DFT results

ZrNiSi (I4/mmm) by r2SCAN → unit cell volume (Z = 4) 180.9 Å³